Calculated properties

lead metasilicate [#221], -4.5% biaxial strain parallel to (001), zero out-of-plane strain by r²SCAN (remark: doubtful) => double refraction (n_e − n_o) -0.025; vs lab value: unstrained PbSiO3 (alamosite, P2/c): size of the birefringence 0.021 (single crystal, at 589 nm)
CaFeH8Mg2 [#164] by r²SCAN => average Bader volume per Ca atom 13.6 Å³, average Bader volume per Mg atom 5.4 Å³, average Bader volume per Fe atom 11.3 Å³, average Bader volume per H atom 8.7 Å³
Sc2Mg3Pt4 [C2/m] by r²SCAN => elastic constant C11 199 GPa, elastic constant C12 108 GPa, elastic constant C13 75.1 GPa, elastic constant C22 182 GPa, elastic constant C23 77.1 GPa, elastic constant C33 194 GPa
AuBCa [#187], using the CaIrB cell parameters by PBEsol (remark: doubtful) => average electron speed at the Fermi level 5.702 10⁵ m/s
BN [F-43m], on the r2SCAN structure by RPA => bulk elastic modulus 392 GPa; vs lab value: bulk modulus 400 GPa (zinc blende, 300 K, adiabatic, derived from elastic constants)
Hf2MoNi [#123] by r²SCAN => mean Bader charge on hafnium atoms 1.21 e, mean Bader charge on molybdenum atoms -1.14 e, mean Bader charge on nickel atoms -1.27 e
Ba5Fe3O15W2 [#12] by r2SCAN+U shifted to the HSE06 gap => computed blueshift of the absorption onset from the bandgap 0.40 eV, photon energy hν at the 10 per micron onset of direct absorption 3.48 eV, optical absorption coefficient for vertical transitions at a wavelength of 589 nm 0.019 per μm, ideal PCE at 0.5 μm absorber thickness (direct transitions only) 13.0 %
RbH2I3O9 [P1], (001) surface, ending in O (out of HO2) over H and, on the other side, ending in HO (out of HO2) over O by r²SCAN => surface energy averaged over both terminations 0.26 J/m², energy separation of unfilled surface states below the conduction-band bottom 0.14 eV, average of the principal surface stresses (mean of both faces, tension positive) 0.1 N/m
TiNbMoIr [F-43m] by r²SCAN => lightness (L*) 84, a* 3, b* coordinate in CIELAB colour space 2, CIELAB chroma C* 4
RbKCdO2 [I4mm], -3% biaxial strain in the (001) plane by HSE06 => computed energy band gap 2.98 eV
Cu3P8SiSn3Zn [#5] by r²SCAN => average distance from Zn to its 4 nearest neighbors 2.345 angstrom, average distance from Cu to its 4 nearest neighbors 2.274 angstrom
BiKMg [#129] by r²SCAN (remark: without LO-TO splitting) => highest optical phonon frequency at Γ 252 cm^-1
La3Y13O24 [C2] by r²SCAN => clamped-ion dielectric permittivity ε(∞) 3.82, ionic part of the relative permittivity 9.95, index of refraction 1.95, birefringence 0.005, R (below E_g) 0.104, electronic contribution to the polarizability 71.9 Å³ per formula unit
CeS12Tl4U3 [#229] by r2SCAN+rVV10 => Tl-site V_zz 0.85 ×10²¹ V/m², Tl quadrupolar asymmetry parameter η_Q 0.01
15R-barium manganite by r²SCAN => energy span of the magnon dispersion 83 meV, slowest magnon speed 12 km s⁻¹
a-Ta2O5, point defect Bi_Ta, site-averaged by HSE06 (remark: this method missed its lab check; a learned potential made the glass; only 3 of 6 sites gave a value) => unrelaxed charge transition level from E_VBM, +1 → 0 in the +1 geometry 3.52 eV, vertical transition level (+1 → 0), depth below the conduction band minimum 1.38 eV, unrelaxed charge transition level from E_VBM, 0 → +1 in the 0 geometry 0.17 eV, vertical transition level (0 → +1), depth below the conduction band minimum 4.76 eV, unrelaxed charge transition level from E_VBM, -3 → -2 in the -3 geometry 3.30 eV, vertical transition level (-3 → -2), depth below the conduction band minimum 1.54 eV
C [Fd-3m], (111) surface, ending in C over C by r²SCAN => surface energy σ 6.17 J/m²; vs lab value: surface energy 5.5 J/m² (diamond, single crystal, (111) face, cleavage energy, natural diamond)
AgLaYZn [#99], (110) surface plane, 10.2 Å thick film by HISS+SOC => electronic DOS in a window of about ±0.2 eV centered on the Fermi energy 0.706 states/eV per atom
GeSbTe3 [#160], +4.5% (0001) biaxial strain by r2SCAN+rVV10 => lattice strain perpendicular to the (0001) planes -8.058 %
FrK4F5 [C2/m] by r²SCAN => mass-specific isochoric heat capacity at 298 K 0.501 J/(g K)
AlAsIn2N2 [#156], point defect H_i^{0}, supercell of 24 atoms by HSE06 => electronic DOS in a window of about ±0.4 eV centered on the Fermi energy 0.073 states/eV per atom
Cr2Na3PaTe6 [#12] by r2SCAN+rVV10 => cell volume per atom 28.1 Å^3/atom
Ga3AlP4 [I-42m], neutral Ga vacancy, site 4d at 0 0.5 0.25, Ga-rich by r²SCAN => formation energy before relaxation 4.87 eV, change in total magnetic moment 3 Bohr magnetons
Al2Hf3Nb [#164] by r²SCAN => cell volume per atom 19.1 Å^3/atom
Na5O5V [#57] by r²SCAN => ΔE_f -2.08 eV atom⁻¹
SrMgAgSn2 [I-4m2], -1.5% uniaxial strain along [001] by AM05 => cell volume per atom 25.8 Å^3/atom
aminophenazone [#4] by r2SCAN+rVV10 => average Bader volume per C atom 9.0 Å³, average Bader volume per H atom 6.6 Å³, average Bader volume per O atom 13.7 Å³, average Bader volume per N atom 13.2 Å³
MoO5Sc2 [#1] by r²SCAN => ΔE_f -3.11 eV atom⁻¹
lithium peroxide [#189] by r²SCAN => ρ_calc 2.37 g/cm^3, energy relative to the most stable decomposition products 14 meV/atom, energy of cohesion 3.72 eV atom⁻¹; vs lab value: Li2O2 (P63/mmc): density 2.297 g/cm³
FeNi9V2 [#123] by r²SCAN => unscreened plasma energy of the conduction electrons 2.59 eV, unscreened plasma energy (minimum over polarisation directions) 2.09 eV, first (lowest) plasmon energy 11.94 eV, localised surface plasmon Q factor (−ε_1/ε_2) for 633 nm light 0.15, absorptance averaged over the solar spectrum in the opaque limit 32 %, T_vis of a 10 nm film 10 %
Na2InAlTe4 [I-4] by r2SCAN + SOC => band gap E_g including spin-orbit coupling (r2SCAN) 2.07 eV
Hf3Ni12Sn [P4/mmm] by r²SCAN => Sn-site V_zz 1.66 ×10²¹ V/m², Sn quadrupolar asymmetry parameter η_Q 0.00